Formula	Space group	Theory	Remark	Result
MnWPt₁₀	C2/m, no. 12	PBEsol	not the ground state	unit cell volume 357.5 Å³; number of formula units Z 2
Sr₂TiSnO₆	P4/mmm, no. 123	MACE-MPA-0 (machine-learned potential)	-	conventional cell volume 130.1 Å³; number of atoms in the cell 10